## CsSrTaO₄ (Cmcm)
DFT-HSE06 results
formation enthalpy: -2.7 eV atom⁻¹

## full-Heusler Ba₂HgPb
r2SCAN+rVV10 results
formation enthalpy: -0.7 eV atom⁻¹

## Bi₂I₃Cl₃ (Fdd2)
r2SCAN+rVV10 results
formation enthalpy: -0.8 eV atom⁻¹

## Hg3BeTe4 (P-43m)
r2SCAN+rVV10 results
formation enthalpy: -0.2 eV atom⁻¹

## Ti₂InN MAX phase
DFT-r2SCAN results
formation enthalpy: -1.2 eV atom⁻¹

## SrCaCuH₆ (P6₃mc)
DFT-PBEsol results
formation enthalpy: -0.3 eV atom⁻¹

## Rb₂WO₂F₄ (Cm)
DFT-r2SCAN results
formation enthalpy: -2.9 eV atom⁻¹

## Ni₄B₃ (Pnma)
DFT-r2SCAN results
formation enthalpy: -0.3 eV atom⁻¹
experiment: formation enthalpy = -179.1 kJ/mol (orthorhombic, 298 K)

## PtGeS (P213)
DFT-HSE06 results
formation enthalpy: -0.7 eV atom⁻¹

## CaCo2MnO6 (Cmcm)
DFT-r2SCAN results
formation enthalpy: -2.0 eV atom⁻¹

## Cs₂LaIO₆ (P6₃mc)
r2SCAN+rVV10 results
formation enthalpy: -1.8 eV atom⁻¹

## LiMn₂ReO₆ (R3)
PBE+U results
formation enthalpy: -2.1 eV atom⁻¹

## BaLa5Sb3 (I4/mmm)
DFT-PBE results
formation enthalpy: -0.9 eV atom⁻¹

## LiBaCl₃ (I4/mcm)
DFT-r2SCAN results
formation enthalpy: -2.6 eV atom⁻¹

## Cs₂PtF₆ (caesium hexafluoroplatinate(IV)) (P3̄m1)
DFT-HSE06 results
formation enthalpy: -2.3 eV atom⁻¹

## CaP₆ (Pm3̄m)
DFT-r2SCAN results
formation enthalpy: 0.7 eV atom⁻¹

## monoclinic scandium oxide fluoride
DFT-r2SCAN results
formation enthalpy: -4.1 eV atom⁻¹

## LiCuBe₂ (Fm3̄m)
DFT-PBEsol results
formation enthalpy: 0.0 eV atom⁻¹

## Na3YF6 (R3)
DFT (LDA) results
formation enthalpy: -3.5 eV atom⁻¹

## Fe₃Sn₂Ge (P6/mmm)
DFT-r2SCAN results
formation enthalpy: 0.1 eV atom⁻¹

## MgTa₂Ni₉ (R3̄m)
DFT-r2SCAN results
formation enthalpy: -0.3 eV atom⁻¹

## LaMgAl (P-62m)
DFT-r2SCAN results
formation enthalpy: -0.3 eV atom⁻¹

## NaPbI₃ (R3c)
r2SCAN+rVV10 results
formation enthalpy: -1.0 eV atom⁻¹

## BaZr(BO₃)₂ (barium zirconium borate) (R3̄)
DFT-r2SCAN results
formation enthalpy: -3.2 eV atom⁻¹